Calculated properties

LDA gives cubic AlGa3P4 in P-43m (remark: doubtful: it includes the strain energy of another functional's geometry) a mixing energy relative to GaP and AlP in the F-43m structure of 3.047 meV atom⁻¹.

r2SCAN+U+rVV10 gives monoclinic KCo2O3 in Cm a site magnetic moment (max.) of 2.70 Bohr magnetons, a saturation magnetization of 0.00 T and an energy advantage of parallel spin alignment over the best alternative arrangement of -125.5 meV per magnetic atom.

r2SCAN+rVV10 predicts that monoclinic LiAgAs2Te4 in C2/m has a volume per atom of 26.0 Å^3/atom.

r²SCAN predicts that hexagonal Zr5Pb3Sb in P6_3/mcm has a magnetic moment per atom of 0.00 μ_B/atom.

r2SCAN+rVV10 gives monoclinic MgNbC2O5 in C2/m a calculated E_g of 1.86 eV.

a fit to the RPA's screening (on r2SCAN's bands) predicts that tetragonal Ca3AsHCl2 in P4/mmm has a screening wavenumber of 1.17 Å⁻¹.

r²SCAN gives Li13Pb3 in R-3m a formation enthalpy of -0.32 eV per atom.

r²SCAN gives orthorhombic TaReGe in Ima2 a volume per atom of 15.6 Å^3/atom.

PBE gives trigonal InAlP2 in P3m1 a hole eff. mass (directional harmonic avg.) of 0.281 m₀.

r²SCAN predicts that monoclinic NiCr2Se2S2 in C2/m has a formation enthalpy of -0.74 eV per atom.

PBE+D3(BJ) gives a sheet of CuSiO3 in Pmma (2 layers) (remark: not the ground state) a cleavage energy E_cl of 0.61 J/m^2.

PBEsol gives rock-salt barium telluride in Fm-3m (+1.5% uniaxial strain along [001]) a lowest optical phonon frequency at Γ (imaginary shown as negative) of 84.01 1/cm, a κ_l,avg (300 K) of 7.035 W m⁻¹ K⁻¹, a κ_L (⊥ c, 300 K) of 7.597 W m⁻¹ K⁻¹, a c-axis component of the lattice thermal conductivity tensor at 300 K of 5.910 W m⁻¹ K⁻¹ and an average κ_L at 300 K (isotopically pure) of 7.216 W m⁻¹ K⁻¹.

r²SCAN predicts that orthorhombic Bi2TeO6 in Cmce has an electron effective mass m* of 0.49 m₀.

r2SCAN with spin-orbit coupling gives monoclinic GaSn2TaO8 in P2 a r2SCAN spin splitting at the valence band maximum of 3 meV, a Rashba spin-orbit coupling strength at the top of the valence band in r2SCAN of 0.01 eV Å, a conduction-band-edge spin splitting calculated with r²SCAN of 0.000 meV, an α_R (CBM, r2SCAN) of 0.03 eV Å and a valley splitting Δ_v of the valence band edge at the r²SCAN level of 0.000 meV.

PBEsol gives anti-CdI2-type tantalum hemicarbide (+2% uniaxial strain along [0001]) a ρ_ab (phonon-limited, 300 K) of 16.55 μΩ·cm, a 300 K lattice-scattering resistivity along c of 14.06 μΩ·cm, an electron-phonon coupling strength λ of 0.180 and an electron mean free path λ (300 K) of 17.29 nm. Measurements on unstrained Ta2C (P-3m1) find a resistivity of 49 μΩ cm (293 K).

r2SCAN+rVV10 predicts that NdYSbTe3 in Pm (remark: 4f moments left out) has a magnetic moment per atom of 0.00 μ_B/atom.